DFT results

* InGa₂Al₃N₆ (No. 156): HSE cell volume V 138.0 Å³, number of atoms in the cell 12, volume per atom 11.50 Å³
* tungsten carbide (WC) (No. 186): GGA-PBE cell volume V (8 atoms) 97.39 Å³, volume per atom 12.17 Å³
* BiVF₆ (No. 148): WC (remark: doubtful: it relaxed to a cell whose proportions differ from the given one's by over 8%) cell volume V (hexagonal axes) 354.1 Å³, number of formula units Z 3
* Ga₅AlAs₆ (No. 8): r²SCAN cell volume V (Z = 2) 546.6 Å³
* InAlSb₂ (No. 160): PET-OMat-S+D3(BJ) (machine-learned potential) cell volume V (hexagonal axes) 383.7 Å³, number of formula units Z 3, volume per atom 31.97 Å³
* PbCdSe₂ (No. 123): r²SCAN cell volume V 105.1 Å³, number of formula units Z 1
* PtAlPb (Imma): LDA cell volume V (Z = 4) 226.8 Å³
* CoGeN₂ (No. 194): PET-OMat-S (machine-learned potential) cell volume V (8 atoms) 82.68 Å³, volume per atom 10.34 Å³
* cotunnite-type stannous chloride (No. 62): MS2 cell volume V 321.4 Å³, number of formula units Z 4
* Ba₃Si₆O₁₂N₂ (No. 8): r²SCAN cell volume V 677.1 Å³, number of atoms in the cell 46
* LiBSe2 (I-42d): GGA-PBEsol cell volume V (16 atoms) 279.1 Å³
* PbZrO₄ (No. 65): r²SCAN cell volume V 161.6 Å³, number of atoms in the cell 12
* CdTe₄ (No. 152): r2SCAN+rVV10 cell volume V (15 atoms) 483.8 Å³
* YGaF₆ (No. 225): SevenNet-0 (machine-learned potential) cell volume V (32 atoms) 552.4 Å³
* Mg2CdZnTeSe3 (Pmm2): HSE cell volume V 221.7 Å³, number of formula units Z 1